## FeMn4CoPt4 (space group Amm2)
r2SCAN results
remark: doubtful
unit-cell volume: 287.1 Å³
number of atoms in the cell: 20

## trigonal intermetallic SrMgZn2In2 (space group P-3m1, #164)
HSE06 results
unit-cell volume (6 atoms): 145.6 Å³

## NbRu (space group P4/mmm)
revPBE results
unit-cell volume (2 atoms): 32.50 Å³

## monoclinic NdGaGe2O7 (space group P21/c, #14)
r2SCAN+rVV10 results
unit-cell volume (44 atoms): 542.5 Å³
volume per atom: 12.33 Å³

## rhombohedral Sr2HfSi2O8 (space group R-3m, #166)
r2SCAN+rVV10 results
unit-cell volume (hexagonal axes): 466.4 Å³
number of formula units Z: 3
volume per atom: 11.96 Å³

## zinc-blende SiGe
r2SCAN+rVV10 results
unit-cell volume: 169.3 Å³
number of formula units Z: 4

## orthorhombic Mg2MoO4Br2 (space group Amm2, #38)
PBE results
unit-cell volume: 1189 Å³
number of formula units Z: 4

## hexagonal YCuSi (yttrium copper silicide) (space group P63/mmc, #194)
r2SCAN results
unit-cell volume (6 atoms): 111.7 Å³
volume per atom: 18.61 Å³

## tetragonal intermetallic HfTi5Mn4 (space group P4/mmm, #123)
r2SCAN results
unit-cell volume: 149.3 Å³
number of formula units Z: 1
volume per atom: 14.93 Å³

## monoclinic intermetallic MgPt2Co (space group C2/m, #12)
HSE06 results
unit-cell volume: 118.2 Å³
number of formula units Z: 2

## La3Cu3As4 (space group I-43d)
r2SCAN+rVV10 results
unit-cell volume (40 atoms): 829.2 Å³
volume per atom: 20.73 Å³

## hexagonal WSTe (space group P-6m2, #187)
PBE+D3(BJ) results
unit-cell volume (Z = 2): 122.6 Å³